DFT results

AlGa2SbAs2 [Pm] | DFT-PBE | unit cell volume: 307.9 Å³ | number of formula units Z: 2
RuBiO3F2 [C2/c] | DFT-r2SCAN | unit cell volume (Z = 4): 390.9 Å³
Cd5SSe3Te [R3m] | DFT-r2SCAN | cell volume V (hexagonal axes): 879.5 Å³ | number of atoms in the cell: 30
tantalum nitride [I41md] | DFT-PBEsol | unit cell volume (Z = 4): 85.25 Å³
InAl3NPAs2 [Pmm2] | GAM | volume of the conventional unit cell (Z = 1): 165.5 Å³
NiTiP [Pnma] | DFT-r2SCAN | unit cell volume (12 atoms): 147.7 Å³ | volume per atom: 12.31 Å³
InGaAs2 [F-43m] | MACE-MPA-0 (machine-learned potential) | unit cell volume: 1717 Å³ | number of atoms in the cell: 64 | volume per atom: 26.83 Å³
Os2AuZn4Ga [R-3m] | DFT-PBE | volume of the unit cell (hexagonal axes, 24 atoms): 351.4 Å³
WSb2 [Pnnm] | DFT (LDA) | unit cell volume (6 atoms): 134.6 Å³
Co2RhPt [P2/m] | DFT-r2SCAN | cell volume V: 103.7 Å³ | number of atoms in the cell: 8
Mo3RbTe3 [P63/m] | DFT-r2SCAN | conventional cell volume (14 atoms): 401.9 Å³
AuErGe [P63mc] | DFT-r2SCAN | unit-cell volume (6 atoms): 121.9 Å³
In2ZnAgPt4 [P4/mmm] | DFT-PBE | volume of the unit cell: 134.5 Å³ | number of formula units Z: 1
MgTiRhAl [F-43m] | MS1 | cell volume V: 242.8 Å³ | number of formula units Z: 4
HRhS2 [Pmn21] | r²SCAN+D3(BJ) | volume of the unit cell (Z = 2): 125.0 Å³
titanium dioxide [P1] | DFT-PBEsol | conventional cell volume: 296.8 Å³ | number of atoms in the cell: 12 | volume per atom: 24.74 Å³
Zr2CeGeO8 [I-42m] | DFT-r2SCAN | unit cell volume: 282.7 Å³ | number of atoms in the cell: 24
Mo2HgTe2Se2 [P-3m1] | r²SCAN+rVV10 | volume of the conventional unit cell (7 atoms): 169.0 Å³
bismuth diselenide [C2/m] | r²SCAN+D3(BJ) | unit cell volume (24 atoms): 668.0 Å³
rocksalt tantalum carbide [Fm-3m] | DFT-PBE | unit cell volume (Z = 4): 89.85 Å³
Sm2BaTe4 [Pnma] | r²SCAN+rVV10 | conventional cell volume: 1023 Å³ | number of formula units Z: 4
InBa2SbO6 [P4/mmm] | DFT-r2SCAN | unit-cell volume (10 atoms): 144.6 Å³
MnPtSb [F-43m] | DFT-r2SCAN | volume of the unit cell (Z = 4): 239.8 Å³
diyttrium carbide [R-3m] | DFT-PBEsol | unit-cell volume (hexagonal axes): 200.7 Å³ | number of formula units Z: 3 | volume per atom: 22.30 Å³